With PBE, we obtain for lithium gallate in P4/mmm, tetragonal a cell volume (4 atoms) of 34.60 Å³ and a volume per atom of 8.650 Å³.
Calculations on intermetallic MnFeCo6 in Cmmm, orthorhombic with r2SCAN (remark: doubtful) yield a unit-cell volume (Z = 2) of 181.5 Å³ and a volume per atom of 11.34 Å³.
Calculations on Ni2In-type MnCoSi in P63/mmc, hexagonal with r2SCAN yield a conventional cell volume of 69.60 Å³ and a number of atoms in the cell of 6.
With r2SCAN+rVV10, we obtain for 1T-TaTe2 in P-3m1 a unit cell volume of 81.99 Å³, a number of formula units Z of 1 and a volume per atom of 27.33 Å³.
With PBEsol, we obtain for Au3TaSeTe3 in R3m, rhombohedral a volume of the conventional unit cell (hexagonal axes, 24 atoms) of 698.1 Å³ and a volume per atom of 29.09 Å³.
Calculations on Ir2SiO6 in P21, monoclinic with r2SCAN yield a unit cell volume (Z = 8) of 779.0 Å³.
Calculations on LiScSSe in P3m1 with r2SCAN yield a conventional cell volume of 84.47 Å³ and a number of atoms in the cell of 4.
Calculations on intermetallic CdAg in P4/nmm, tetragonal with rev-vdW-DF2 yield a unit cell volume of 76.36 Å³ and a number of formula units Z of 2.
Calculations on NaCuH2O2 in C2, monoclinic with MACE-MPA-0+D3(BJ) (machine-learned potential) yield a cell volume V (12 atoms) of 135.9 Å³.
Calculations on the zirconium titanium antimonide Zr2TiSb in P4/mmm, tetragonal with r2SCAN yield a conventional cell volume of 82.17 Å³ and a number of atoms in the cell of 4.
With PET-MAD-S 1.6 (machine-learned potential), we obtain for cubic perovskite barium titanate a volume of the unit cell of 63.70 Å³ and a number of atoms in the cell of 5.
Calculations on the silver platinum fluoride AgPtF6 in P-1, triclinic with r2SCAN+rVV10 yield a unit cell volume of 105.1 Å³ and a number of atoms in the cell of 8.
With r2SCAN+U, we obtain for PuTa3O10 in Fddd a unit cell volume of 1524 Å³ and a number of formula units Z of 8.
Calculations on CsNa2I3 in C2/m with PBEsol yield a unit cell volume (Z = 2) of 471.4 Å³.
With r2SCAN, we obtain for intermetallic NbV2Al2 in C2/m, monoclinic a unit-cell volume of 152.3 Å³ and a number of atoms in the cell of 10.
Calculations on SnSi2O6 in C2, monoclinic with rigid-ion Morse (force field) yield a unit cell volume of 266.7 Å³ and a number of atoms in the cell of 18.
With PET-MAD-S 1.6+D3(BJ) (machine-learned potential), we obtain for cubic perovskite cesium cadmium fluoride a cell volume of 88.49 Å³, a number of atoms in the cell of 5 and a volume per atom of 17.70 Å³.
Calculations on the calcium yttrium fluoride Ca2YF7 in Immm, orthorhombic with r2SCAN yield a unit-cell volume (Z = 2) of 248.0 Å³ and a volume per atom of 12.40 Å³.
With PBEsol, we obtain for YMn3Zn9 in C2/m (remark: not the ground state) a unit cell volume (26 atoms) of 382.4 Å³ and a volume per atom of 14.71 Å³.
With r2SCAN, we obtain for Li2AuPS4 in I-4, tetragonal a unit cell volume (16 atoms) of 320.8 Å³.
Calculations on intermetallic Sc4IrPt3 in Pmmm, orthorhombic with r2SCAN yield a volume of the conventional unit cell (Z = 1) of 139.4 Å³.
Calculations on Pd4Si in P4/nbm with r2SCAN yield a cell volume (10 atoms) of 150.2 Å³ and a volume per atom of 15.02 Å³.
Calculations on intermetallic Zr8AlGa in P4/m, tetragonal with HSE06 yield a volume of the unit cell of 215.6 Å³ and a number of formula units Z of 1.
With r2SCAN+rVV10, we obtain for the lead cadmium selenide PbCdSe2 in R-3m, rhombohedral a cell volume (hexagonal axes) of 307.9 Å³ and a number of atoms in the cell of 12.